First-principles data

- Gd2BiO2 [I4/mmm]: GGA-PBEsol unit cell volume 202.1 Å³, number of formula units Z 2
- tetragonal intermetallic NbAu<sub>4</sub> [I4/m]: r²SCAN volume of the unit cell (Z = 2) 174.0 Å³, volume per atom 17.40 Å³
- Pd8Ag3 [C2/m]: EAM (force field) conventional cell volume 334.6 Å³, number of formula units Z 2, volume per atom 15.21 Å³
- monoclinic CaZn<sub>2</sub>O<sub>3</sub> (calcium zinc oxide) [Cc]: r²SCAN unit cell volume (24 atoms) 315.1 Å³
- cubic CeS (cerium sulfide) [Fm-3m]: PET-OMATPES (a learned potential that was trained on r²SCAN), at its own relaxed structure and not DFT's volume of the conventional unit cell 195.3 Å³, number of formula units Z 4
- antipovite (Cu<sub>5</sub>O<sub>10</sub>P<sub>2</sub>): r²SCAN unit cell volume (17 atoms) 193.8 Å³
- rhombohedral HfCoNiSi<sub>3</sub> (hafnium cobalt nickel silicide) [R3m]: r²SCAN volume of the conventional unit cell (hexagonal axes) 259.7 Å³, number of formula units Z 3
- orthorhombic LiCuVO<sub>4</sub> (lithium copper vanadium oxide) [Imma]: r²SCAN+U cell volume 284.2 Å³, number of formula units Z 4, volume per atom 10.15 Å³
- orthorhombic TiCoP (titanium cobalt phosphide) [Pnma]: r²SCAN unit cell volume 143.9 Å³, number of atoms in the cell 12
- Ir4Ge3 [P21/m]: r²SCAN cell volume V (Z = 10) 1087 Å³, volume per atom 15.53 Å³
- orthorhombic intermetallic Ta<sub>2</sub>IrCo<sub>3</sub>Ni<sub>2</sub> [Cmmm]: HSE unit cell volume 202.4 Å³, number of atoms in the cell 16, volume per atom 12.65 Å³
- PdHgF6 [R-3]: PET-OMat-S (machine-learned potential) conventional cell volume (hexagonal axes, 24 atoms) 360.6 Å³
- trigonal SrAgZn<sub>2</sub>Si<sub>2</sub> (strontium silver zinc silicide) [P-3m1]: HSE cell volume (Z = 1) 118.2 Å³
- cubic intermetallic Na<sub>3</sub>Co<sub>4</sub>Sn<sub>13</sub> [Pm-3n]: r²SCAN cell volume V 874.4 Å³, number of atoms in the cell 40, volume per atom 21.86 Å³
- W5Mo [Cmmm]: SevenNet-0 (machine-learned potential) cell volume V (12 atoms) 194.3 Å³
- monoclinic NaV<sub>2</sub>Cl<sub>6</sub> (sodium vanadium chloride) [C2/m]: r²SCAN+U unit cell volume 417.8 Å³, number of formula units Z 2, volume per atom 23.21 Å³
- tetragonal La<sub>5</sub>PtSe<sub>4</sub> (lanthanum platinum selenide) [I4/mmm]: HSE conventional cell volume 562.0 Å³, number of formula units Z 2
- KNiCl3 [P63cm]: r²SCAN+U+rVV10 cell volume V 699.0 Å³, number of formula units Z 6
- tetragonal intermetallic Mg<sub>2</sub>TiRh<sub>4</sub>In [P4/mmm]: r²SCAN unit cell volume (Z = 1) 120.2 Å³
- monoclinic Br<sub>2</sub>ClCsGe [Cm]: r²SCAN+rVV10 cell volume V (10 atoms) 338.4 Å³
- Ac2Zn6Si3 [P-62m]: r²SCAN unit-cell volume (11 atoms) 216.4 Å³
- CuSi2N3 [Cmc21]: r²SCAN cell volume 252.7 Å³, number of formula units Z 4
- double perovskite HoNaNiO<sub>6</sub>W: r²SCAN+U unit cell volume 225.0 Å³, number of atoms in the cell 20
- orthorhombic CsYCoS<sub>3</sub> (cesium yttrium cobalt sulfide) [Cmcm]: r²SCAN+rVV10 unit cell volume (Z = 4) 631.4 Å³, volume per atom 26.31 Å³
- Tl2SiSe3 [P-1]: r²SCAN+rVV10 conventional cell volume 342.5 Å³, number of formula units Z 2, volume per atom 28.54 Å³
- triclinic LaY<sub>5</sub>Sc<sub>2</sub>O<sub>12</sub> (lanthanum yttrium scandium oxide) [P1]: r²SCAN unit cell volume 290.3 Å³, number of atoms in the cell 20, volume per atom 14.51 Å³
- tetragonal intermetallic NbCrPt<sub>6</sub> [P4/mmm]: r²SCAN unit cell volume 123.1 Å³, number of formula units Z 1
- cubic intermetallic LaScFe<sub>4</sub> [F-43m]: PET-OMat-S (machine-learned potential) cell volume 383.2 Å³, number of atoms in the cell 24, volume per atom 15.97 Å³
- orthorhombic InGaAlP<sub>3</sub> (indium gallium aluminum phosphide) [Imm2]: PET-OMAD-S (machine-learned potential) cell volume V 262.7 Å³, number of formula units Z 2
- tetragonal BeCdMgS<sub>4</sub>Sn [I-4]: PET-OMat-S (machine-learned potential) unit cell volume (16 atoms) 371.3 Å³, volume per atom 23.21 Å³
- LaYO3 [P21/m]: GGA-PBEsol conventional cell volume 182.4 Å³, number of atoms in the cell 10
- monoclinic TlCu<sub>3</sub>Se<sub>2</sub> (thallium copper selenide) [C2/m]: DFT-LDA unit cell volume (24 atoms) 436.3 Å³